First-principles data

| compound | space group | theory | remark | average surface energy of the equilibrium crystal shape [J/m^2] | dominant facet family's share of the equilibrium crystal shape (ECS) area [%] | equilibrium crystal shape (ECS) flatness | elongation of the crystal's equilibrium form | sphericity of the equilibrium crystal shape | E_form (5 nm NP) [eV/atom] |
|---|---|---|---|---|---|---|---|---|---|
| Ba3Nb8O11F2 | I4/mmm | DFT-r2SCAN | - | 0.57 | 66 | 4.06 | 1 | 0.65 | -2.604 |
| TlV3O8 | P2/c, No. 13 | r2SCAN+rVV10 | with most of the surface rearranged | 0.37 | 29 | 1.24 | 1.32 | 0.88 | -2.251 |
| AgHg2AlTe4 | I-42m, No. 121 | DFT-r2SCAN | - | 0.19 | 49 | 1.56 | 1 | 0.88 | -0.264 |